DFT results

According to r²SCAN+U, SrTi4O8 in C2/m has a total spin moment per formula unit of 0.00 μB.

According to r2SCAN, Nb5CrRu10B4 in P4/m has a total magnetic moment per formula unit of 0.00 μB.